DFT results

Li3BN2 (P21/c), Be on B's site
functional: r²SCAN with HSE06 band edges
PL band width W(300 K) for electron capture by the 0 state: 0.55 eV

wurtzite aluminum nitride, point defect Ta_{Al}
functional: DFT-HSE06
emission linewidth at 300 K for hole capture by the +1 charge state: 0.64 eV

beta-Sr2SiO4 (P21/c), Li on Sr's site, site 4e at 0.31 0.16 0.08
functional: DFT-HSE06
remark: further charges may be stable
PL band width W(300 K) for electron capture by the 0 state: 0.80 eV

sinoite (disilicon dinitride oxide), point defect In_{Si}
functional: r²SCAN with HSE06 band edges
remark: further charges may be stable
PL band width W(300 K) for electron capture by the 0 state: 0.73 eV

Y3ScO6 (R-3), point defect V_{O}, Wyck. 18f, x/a = 0.03, y/b = 0.21, z/c = 0.4
functional: DD-RSH-CAM
remark: further charges may be stable
emission linewidth at 300 K for hole capture by the +1 charge state: 0.63 eV

ScVO4 (Cmcm), Co on Sc's site
functional: r²SCAN with HSE06 band edges
remark: further charges may be stable
PL band width W(300 K) for electron capture by the +1 state: 0.55 eV

tungstenite (tungsten disulfide) (P63/mmc), point defect Cl_{S}
functional: DFT-HSE06
emission linewidth at 300 K for hole capture by the 0 charge state: 0.36 eV

MgS (R3m), Fe on Mg's site, site 3a at 0 0 0
functional: r²SCAN with HSE06 band edges
PL band width W(300 K) for electron capture by the +1 state: 0.41 eV